{"compound": "monoclinic Li₄ZnAlAs₃", "space_group": "#8", "system": "bands: hse06, direction: fastest, kelvin: 300, field: 100, length: 50", "method": "ensemble Monte Carlo (on r2SCAN's valleys corrected by HSE06)", "electron mobility parallel to the electric field (Monte Carlo) [cm2/V·s]": 500}